HISS predicts that TiV₂TaC₄ (space group R3m, no. 160) has a volume of the conventional unit cell (hexagonal axes, 24 atoms) of 227.3 Å³.
r²SCAN+D4 gives Hg₄AlBr₄ (space group P-1, no. 2) a volume of the conventional unit cell of 559.4 Å³ and a number of atoms in the cell of 18.
r²SCAN gives Ca₈CuNi₃ (space group Pm, no. 6) a volume of the conventional unit cell of 352.5 Å³ and a number of formula units Z of 1.
SCAN gives AuAlAsI (space group R3m) a volume of the conventional unit cell (hexagonal axes) of 327.5 Å³ and a number of atoms in the cell of 12.